r2SCAN+rVV10 predicts that a film of SiO2(100) [I-42d] on Al(100) [Fm-3m] (remark: an idealized interface; this method failed its lab check) has an inverse areal capacitance of the interface with ions held fixed of -1.3 m²/F and a ΔEOT (frozen ions) of -0.5 Å.